Calculated properties

perovskite ThTaN3 | DFT-r2SCAN | ΔHf -1.49 eV/atom
Cr5B3 [#140] | revPBE | spin magnetic moment of Cr 0.00 μ_B
Ca2PbSnTe4 [#123] | r²SCAN+rVV10 | ΔHf -1.15 eV/atom
ThPdAl [#189] | DFT-r2SCAN | R at λ = 450 nm 54 % | R at λ = 550 nm 61 % | R at λ = 633 nm 58 % | R at λ = 650 nm 59 %